First-principles data

## Ti3TaAl2 (P-6m2)
DFT (r2SCAN) results
net moment: 0.00 μB per formula unit

## Cu2TiMo3Se8 (R-3m)
r2SCAN+rVV10 results
net moment: 0.00 μB per formula unit

## CaFe4P12 (Im-3)
DFT (r2SCAN) results
net moment: 1.63 μB per formula unit

## WCoPt6 (Fmmm)
hybrid DFT (HSE06) results
remark: another spin order may be lower
net moment: 2.88 μB per formula unit

## DyNiSi2 (Cmcm)
DFT (r2SCAN) results
remark: 4f moments left out
net moment: 0.00 μB per formula unit

## La4PtTe3 (Cmmm)
DFT (r2SCAN) results
net moment: 0.00 μB per formula unit

## Cs3MnO4 (Imm2)
r2SCAN+U results
net moment: 2.0 μB per formula unit

## Tm2InTe (P4/mmm)
r2SCAN+rVV10 results
remark: 4f moments left out
net moment: 0.00 μB per formula unit

## Nowotny–Juza LiCdAs
r2SCAN+rVV10 results
net moment: 0.00 μB per formula unit

## Cu2TiF8 (C2/m)
DFT (r2SCAN) results
net moment: 0.00 μB per formula unit

## InCl (indium(I) chloride) (I-42m)
r2SCAN+rVV10 results
net moment: 0.00 μB per formula unit

## TiNbN4 (Cmcm)
DFT (r2SCAN) results
net moment: 0.00 μB per formula unit

## Si2C2H3Cl5 (P-1)
DFT (r2SCAN) results
net moment: 0.00 μB per formula unit

## UBi2 (uranium dibismuthide) (P4/nmm)
r2SCAN+rVV10 results
net moment: 0.00 μB per formula unit

## PdAl12 (Cmmm)
DFT (r2SCAN) results
net moment: 0.00 μB per formula unit

## VCdBr4 (C2/m)
r2SCAN0 results
remark: other calculations of this phase find no net moment
net moment: 3.0 μB per formula unit

## NbFe3Co4 (Im-3m)
DFT (PBE) results
net moment: 13.63 μB per formula unit

## Gd2Si2O7 (gadolinium pyrosilicate) (P2_1/c)
hybrid DFT (HSE06) results
remark: other calculations of this phase find no net moment
net moment: 14.00 μB per formula unit

## LiCdInSe3 (P2_1)
r2SCAN+rVV10 results
net moment: 0.00 μB per formula unit

## LiNiPO4 (Cmcm)
r2SCAN+U results
net moment: 0.00 μB per formula unit

## Li3Ca2Ni3N3 (P-62m)
DFT (r2SCAN) results
remark: the magnetic order is undecided
net moment: 1.57 μB per formula unit

## CsFeZrF7 (Cmcm)
DFT (r2SCAN) results
net moment: 4.0 μB per formula unit

## HfTa2VS8 (P2/m)
r2SCAN+rVV10 results
remark: another spin order may be lower
net moment: 1.97 μB per formula unit

## TbBeCl5 (C2/c)
r2SCAN+rVV10 results
remark: 4f moments left out
net moment: 0.00 μB per formula unit